Calculated properties

MgCoPdO3 (space group C2/m) by r2SCAN+U -> cell volume (Z = 4) 267.4 Å³
LaCo2Ga2 (space group I4/mmm) by r2SCAN+rVV10 -> cell volume V (10 atoms) 170.1 Å³
dipotassium monoxide (space group P-3, trigonal) by PBE -> unit cell volume 194.3 Å³, number of atoms in the cell 9
NiNa2P (space group Cmcm, orthorhombic) by r2SCAN -> volume of the conventional unit cell (16 atoms) 302.2 Å³, volume per atom 18.89 Å³
Ni3PtSi4 (space group Pmc2_1, orthorhombic) by SevenNet-l3i5 (machine-learned potential) -> conventional cell volume 205.7 Å³, number of atoms in the cell 16
magnesium metagermanate ilmenite by r2SCAN+rVV10 -> unit cell volume (hexagonal axes, 30 atoms) 288.8 Å³
AcF2I (space group P-3m1, trigonal) by optB86b-vdW -> unit cell volume 191.2 Å³, number of atoms in the cell 8
YScAl2N4 (space group C2/m) by r2SCAN -> volume of the conventional unit cell (16 atoms) 171.6 Å³
Ni2Y3O6 (space group I4/mmm, tetragonal) by PBEsol -> cell volume (22 atoms) 256.2 Å³
Fe2Co2Pd4As3P (space group Fmm2) by r2SCAN -> unit cell volume 648.1 Å³, number of formula units Z 4
GaSc4Y3N8 (space group Pm, monoclinic) by PBE -> conventional cell volume (16 atoms) 202.6 Å³
GaAl3O6 (space group R-3) by PET-OMAD-S (machine-learned potential) -> volume of the unit cell (hexagonal axes, 30 atoms) 283.0 Å³
ThTeCl2 (space group Cmc2_1, orthorhombic) by r2SCAN+rVV10 -> unit cell volume 486.1 Å³, number of formula units Z 4, volume per atom 30.38 Å³
hexagonal molybdenum monophosphide by revPBE -> cell volume (2 atoms) 29.45 Å³
LaNiSnN (space group P4/nmm) by HSE06 -> cell volume (8 atoms) 143.6 Å³
Sc2InBN4 (space group Cm, monoclinic) by PBEsol -> unit cell volume 197.3 Å³, number of formula units Z 2